DFT results

At the DFT (r2SCAN) level, HgMnGeS₃ (space group Cmcm, no. 63) shows a volume of the conventional unit cell (24 atoms) of 491.5 Å³ and a volume per atom of 20.48 Å³. At the WC level, BaTiF6 (space group R-3m) shows a volume of the conventional unit cell (hexagonal axes) of 337.7 Å³ and a number of formula units Z of 3. At the r²SCAN+rVV10 level, Ca₂CdTeO₆ (space group P2₁/c, no. 14) shows a conventional cell volume of 253.0 Å³ and a number of atoms in the cell of 20. At the DFT (PBEsol) level, CsInSe (space group C2/m) shows a unit cell volume of 474.0 Å³, a number of formula units Z of 4 and a volume per atom of 39.50 Å³. According to hybrid DFT (HSE06), KNaBeGeI6 (space group R3) has a unit cell volume (hexagonal axes) of 1288 Å³ and a number of atoms in the cell of 30. According to hybrid DFT (HSE06), Pt₆AuBi (space group Fm3̄m, no. 225) has a unit cell volume (Z = 4) of 526.9 Å³. At the r²SCAN+rVV10 level, SnMoSe₅ (space group P1, no. 1) shows a unit cell volume (56 atoms) of 1396 Å³ and a volume per atom of 24.92 Å³. According to hybrid DFT (HSE06), Li2TeF6 (space group P-31c) has a cell volume V (18 atoms) of 218.0 Å³.